Simulation summary

Sc2TiSnO6 in P-3
functional: PET-MAD, harmonic, at constant volume, on a structure that the potential relaxed and DFT didn't
harmonic phonon heat capacity at 298 K calculated with a machine-learned potential: 193 J/(mol K)

Li3Tb5Te8 in R-3m
functional: r²SCAN+rVV10, harmonic, at constant volume
harmonic phonon specific heat C_ph at 298 K using the r2SCAN functional: 387 J/(mol K)